First-principles data

DFT (r2SCAN) gives Ti4Co7Ge6 in Im-3m, #229 a plasma frequency of 1.22 eV, a rms Fermi velocity of 1.16 ×10⁵ m/s, a resistivity times mean free path of 41.5 ×10⁻¹⁶ Ω m² and a spin polarisation of current of 93 %.
DFT (PBEsol) gives Hf4Mn in Ibam, #72 ((001)-plane biaxial strain: -1%) a longest distance from Hf to its first shell of neighbours of 3.467 Å and a strain normal to the (001) plane of 1.178 %.
r²SCAN+rVV10 gives MgCl2·2H2O in C2/m, #12 a bulk over shear modulus of 2.09, a longitudinal sound speed of 4.78 km/s, a transverse sound speed of 2.59 km/s, a mean sound speed of 2.89 km/s, a Debye temperature of 374 K and a minimum lattice thermal conductivity of 1.0 W/(m K).
hybrid DFT (HSE06) predicts that sillenite Bi12GeO20 (structure from r2SCAN relaxation) has a calculated least direct gap of 3.97 eV.
DFT (r2SCAN) gives LaPtZn2Ge in Imm2 a states at the Fermi level per eV per atom of its element (La 5d) of 0.96, a states at the Fermi level per eV per atom of its element (La 4f) of 0.084, a states at the Fermi level per eV per atom of its element (Pt 5d) of 0.29, a states at the Fermi level per eV per atom of its element (Zn 3d) of 0.014, a states at the Fermi level per eV per atom of its element (Ge 4s) of 0.045 and a states at the Fermi level per eV per atom of its element (Ge 4p) of 0.37.
r²SCAN shifted to the HSE06 gap gives LaC6N9 in Cmcm a refractive index at 589 nm (along a) of 2.21, a refractive index at 589 nm (along b) of 1.58 and a refractive index at 589 nm (along c) of 1.62.
DFT (r2SCAN) predicts that Sc2Ni5B4 in C2 has an absorption of a small sphere in water (400 to 700 nm) of 18 μm²/μm³ and an absorption of a small sphere in water (700 to 1350 nm) of 5.7 μm²/μm³.
r²SCAN with HSE06 band edges predicts that Li-site Ni in Li3SbO4 (lithium orthoantimonate) in P2/c, #13 (Wyckoff site 2e at 0, 0.65, 0.25, growth conditions giving the lowest defect formation energy) (remark: further charges may be stable) has a formation energy with Fermi level at valence band top (charge +3) of -4.39 eV, a formation energy with Fermi level at valence band top (charge +2) of -4.00 eV, a formation energy with Fermi level at valence band top (charge +1) of -2.68 eV and a formation energy with Fermi level at valence band top (charge 0) of 2.21 eV.